{"formula": "CdPbSeTe", "sg": "Pmm2", "xc": "DFT-r2SCAN", "cell volume [Å³]": 149.7, "number of formula units Z": 1, "volume per atom [Å³]": 37.42}
{"formula": "NbMnIrAl", "sg": "F-43m", "xc": "DFT (LDA)", "cell volume (16 atoms) [Å³]": 220.0}
{"formula": "In", "sg": "Im-3m", "xc": "PBEsol+D3(BJ)", "cell volume (2 atoms) [Å³]": 48.45}
{"formula": "SrCa2P2", "sg": "P-3m1", "xc": "DFT (LDA)", "cell volume [Å³]": 134.1, "number of atoms in the cell": 5}
{"formula": "ordered Cd0.5Zn0.5Se", "sg": "R3m", "xc": "MACE-MPA-0+D3(BJ) (machine-learned potential)", "cell volume (hexagonal axes, 12 atoms) [Å³]": 308.5}
{"formula": "TiMoAl4", "sg": "P2/c", "xc": "BLYP", "cell volume (Z = 2) [Å³]": 199.0}
{"formula": "RuPdP", "sg": "F-43m", "xc": "DFT-HSE06", "cell volume [Å³]": 168.7, "number of formula units Z": 4}
{"formula": "Ru2Pt", "sg": "Immm", "xc": "DFT-r2SCAN", "cell volume [Å³]": 84.59, "number of atoms in the cell": 6, "volume per atom [Å³]": 14.10}